tetragonal Sn2BeMgAs4 (space group I-4), Va_Mg by r2SCAN+rVV10 with HSE06 band edges => unpaired electrons (charge +2) 0.00, unpaired electrons (charge +1) 1, unpaired electrons (charge 0) 0.00, unpaired electrons (charge -2) 0.00
hexagonal Zr2Sc3Si3 (space group P6_3/mcm) by r2SCAN => mean Bader basin volume (Sc) 13.5 Å³, mean Bader basin volume (Zr) 15.5 Å³, mean Bader basin volume (Si) 27.7 Å³
monoclinic Rh3Ca2As2 (space group C2/m) by r2SCAN => shear modulus 36.5 GPa, Young's modulus 94.9 GPa, Poisson ratio 0.30, density 6.88 g/cm³, hydrostatic bulk modulus 78.2 GPa, universal anisotropy index 0.78
alpha-titanium by r2SCAN => mean surface energy of the equilibrium shape 2.132 J/m², share of the equilibrium shape on its main form of face 28 %, flatness of the equilibrium shape 1, elongation of the equilibrium shape 1.06, sphericity of the equilibrium shape 0.97, formation energy of a 5 nm particle 0.301 eV per atom [experiment: mean surface energy 1.7 J/m²]
Sr2AgAuCo2Si4 (space group C222) by LDA => net magnetic moment 0.18 μB per atom
ZnVRhO4 (space group I4_1/amd), random mixed crystal by r2SCAN+U => volume 10.8 Å³ per atom
tetragonal gadolinium thiophosphate (GdPS4) (space group I4_1/acd), temperature: 300 K by r2SCAN => lattice thermal conductivity (a) 1.7 W/(m K), lattice thermal conductivity (b) 1.7 W/(m K), lattice thermal conductivity (c) 1.9 W/(m K)
Ag2HgSiS4 (space group I-42m) by r2SCAN+SOC (remark: The undoped crystal's own electrons and holes change the coefficient by 10 μV/K or more up to 10¹⁹ per cm³ at 900 K, and the second set's often at heavier doping and lower temperature too. Those values hang on the gap, and on giving electrons and holes the same relaxation time. r2SCAN usually makes a gap too narrow. HSE06 gives these bands a gap of 1.53 eV) => undoped carriers of each sign (600 K) 1.9e+16 per cm³, undoped carriers of each sign (900 K) 5e+17 per cm³
tetragonal HfCs2Br5I (space group I4mm), uniaxial strain ε = +1% along [110] by r2SCAN => volume 38.7 Å³ per atom
cubic NiCoTiMg (space group F-43m) by r2SCAN => colour CIELAB (L*) 79, colour CIELAB (a*) 2, colour CIELAB (b*) 2, colour CIELAB (C*) 3
trigonal PuPdNiO6 (space group P-31c) by r2SCAN+U => sizes of spin moments (with spin-orbit coupling, Ni) 1.68 μB, sizes of spin moments (with spin-orbit coupling, Pu) 1.94 μB, net spin moment (with spin-orbit coupling) 3.83 μB per formula unit
orthorhombic TaGaZn2N4 (space group Pmn2_1), temperature: 300 K by r2SCAN => lattice thermal conductivity (a) 40 W/(m K), lattice thermal conductivity (b) 35 W/(m K), lattice thermal conductivity (c) 44 W/(m K)
tetragonal garnet calcium metagermanate, Cr_Ge, at (0, 0.25, 0.12), Wyckoff 4a by r2SCAN with HSE06 band edges (remark: further charges may be stable) => emission width at 300 K (electron capture at charge +2) 0.73 eV
α-cristobalite germanium dioxide (space group P4_12_12) by HSE06 => calculated band gap 5.45 eV [experiment: GeO2 (amorphous): optical gap 5.63 eV]
Nb2Te3 (space group C2/m) by PBEsol+DMFT at 600 K with a fixed double counting => magnetic ions' share of the states at the poorer edge of the gap by DMFT, taken as 0 if there is no gap or a wide band sets it 0.00 %
orthorhombic Ag2BaCl6 (space group Immm) by r2SCAN+rVV10 => reflectance (450 nm) 14 %, reflectance (550 nm) 22 %, reflectance (633 nm) 19 %, reflectance (650 nm) 20 %
orthorhombic zinc monoarsenide (ZnAs) (space group Pbca) by r2SCAN+SOC (remark: The undoped crystal's own electrons and holes change the coefficient by 10 μV/K or more up to 10¹⁸ per cm³ at 600 K and up to 10¹⁹ at 900 K, and the second set's often at heavier doping and lower temperature too. Those values hang on the gap, and on giving electrons and holes the same relaxation time. r2SCAN usually makes a gap too narrow. HSE06 gives these bands a gap of 0.90 eV) => undoped Seebeck coefficient with scattering by density of states (300 K) 42 μV/K, undoped Seebeck coefficient with scattering by density of states (600 K) 43 μV/K, undoped Seebeck coefficient with scattering by density of states (900 K) 43 μV/K
cubic ZnMg3Te4 (space group P-43m) by r2SCAN+rVV10 => density 4.20 g/cm³, energy above competing phases 15 meV/atom, cohesive energy 3.03 eV/atom
cubic TiN(100)/rhombohedral Ba3Nb2O8(0001) interface by r2SCAN+rVV10 => shortest distance across 2.20 Å
monoclinic GaPV2O8 (space group C2/m) by r2SCAN => lowest optical phonon at the zone centre (negative if imaginary) 123.0 cm⁻¹
cubic Mn4ZrSc (space group F-43m) by r2SCAN => absorption of a small sphere in water (400 to 700 nm) 15 μm²/μm³, absorption of a small sphere in water (700 to 1350 nm) 4.4 μm²/μm³
triclinic Au2PtO5 (space group P-1) by r2SCAN+rVV10 => net magnetic moment 0.00 μB per atom
monoclinic copper sulfate (CuSO4) (space group C2/c), temperature: 300 K by r2SCAN => lattice thermal conductivity (a) 7.8 W/(m K), lattice thermal conductivity (b) 2.5 W/(m K), lattice thermal conductivity (c) 5.2 W/(m K)
triclinic C9H5O5Re (space group P-1) by HSE06 => calculated band gap 4.30 eV
cubic GaCr6Si (space group Pm-3) by r2SCAN => field gradient Vzz (Cr) 2.37 ×10²¹ V/m², field gradient's asymmetry (Cr) 0.76, quadrupole coupling size (Cr) 8.58 MHz, highest NQR line (Cr) 4.68 MHz, field gradient Vzz (Ga) 0.19 ×10²¹ V/m², field gradient's asymmetry (Ga) 0.00
tetragonal NiRu2 (space group I4/mmm) by PET-OMat-S (machine-learned potential) => shear modulus (Hill average) 124.4 GPa, Young's modulus (Hill average) 319.2 GPa, elastic constant C11 454.1 GPa, elastic constant C12 89.59 GPa, elastic constant C13 203.1 GPa, elastic constant C33 312.0 GPa
monoclinic URbOCl4 (space group C2/m) by r2SCAN+rVV10 => sizes of spin moments (with spin-orbit coupling, U) 0.84 μB
orthorhombic silver aluminum sulfide (AgAlS2) (space group Pna2_1), temperature: 300 K by r2SCAN => frequency below which heat is carried (50%) 31 cm-1, frequency below which heat is carried (90%) 339 cm-1
orthorhombic BiCaBa2O5 (space group Cmc2_1) by r2SCAN => field gradient Vzz (Ca) 3.20 ×10²¹ V/m², field gradient's asymmetry (Ca) 0.54, quadrupole coupling size (Ca) 3.15 MHz, highest NQR line (Ca) 0.655 MHz, field gradient Vzz (Bi) -19.8 ×10²¹ V/m², field gradient's asymmetry (Bi) 0.63
K-phase YSiO2N (space group C2/c) by r2SCAN => elastic constant (C44) 88.3 GPa, elastic constant (C55) 104 GPa, elastic constant (C66) 54.7 GPa, elastic constant (C15) 11.5 GPa, elastic constant (C25) 12.1 GPa, elastic constant (C35) -6.8 GPa
Heusler PbPd2Y (space group Fm-3m) by r2SCAN => interband ε2 (0.5 eV) 78, interband ε2 (0.75 eV) 21, interband ε2 (1 eV) 12, interband ε2 (1.25 eV) 28, interband ε2 (1.5 eV) 24, interband ε2 (2 eV) 9.7
tetragonal MgAg2GeSe4 (space group I-4) by HSE06 => calculated band gap 1.58 eV